Computed values

orthorhombic tellurium(VI) oxide (Cmcm, #63) / derived from HSE06 and from an estimate of the branch point (r²SCAN+rVV10) / shifted branch-point energy relative to the conduction band minimum: 0.76 eV